Simulation summary

Calculations on orthorhombic C4H14F5N2Sc (space group Ibam) with r2SCAN+rVV10 shifted to the HSE06 gap yield an index of refraction along a at a wavelength of 589 nm of 1.52, a refractive index at 589 nm for light polarized along b of 1.52 and an index of refraction along c at a wavelength of 589 nm of 1.51. Calculations on orthorhombic SrV2O5 (space group Pmmn) with r2SCAN+U shifted to the HSE06 gap yield an index of refraction along a at a wavelength of 589 nm of 1.97, a refractive index at 589 nm for light polarized along b of 2.01 and an index of refraction along c at a wavelength of 589 nm of 2.10. With r2SCAN shifted to the HSE06 gap, we obtain for monoclinic ThHfN2Te (space group P2_1/m) a refractive index for 589 nm light polarised at an angle of 12° to the a-axis of 2.92, a refractive index at 589 nm for light polarized along b of 3.01 and a principal index of refraction at λ = 589 nm with vibration direction 11° from c of 3.17. With r2SCAN+rVV10 shifted to the HSE06 gap, we obtain for orthorhombic tungsten dioxydifluoride (space group Cmcm) an index of refraction along a at a wavelength of 589 nm of 2.19, a refractive index at 589 nm for light polarized along b of 2.03 and an index of refraction along c at a wavelength of 589 nm of 1.84. With r2SCAN shifted to the HSE06 gap, we obtain for trigonal Ba2(OH)2ICl (space group P3m1) an ordinary refractive index at 589 nm of 1.76 and an index of refraction along c at a wavelength of 589 nm of 1.79. With r2SCAN+rVV10 shifted to the HSE06 gap, we obtain for FeNbTe3 (space group P21/m) a refractive index at 589 nm for light polarized along b of 3.04, a principal index of refraction at λ = 589 nm with vibration direction 42° from c of 3.40 and a refractive index for 589 nm light polarised at an angle of 17° to the a-axis of 3.98. With r2SCAN+rVV10 shifted to the HSE06 gap, we obtain for Cu2ICl3 (space group Pm) a refractive index for 589 nm light polarised at an angle of 33° to the a-axis of 3.55, a refractive index at 589 nm normal to the ab plane of 2.05 and a n (λ = 589 nm, E at 33° to b) of 5.72. With r2SCAN+rVV10 shifted to the HSE06 gap, we obtain for tetragonal NaTlF2 (space group P4/nmm) an ordinary refractive index at 589 nm of 2.00 and an index of refraction along c at a wavelength of 589 nm of 1.91.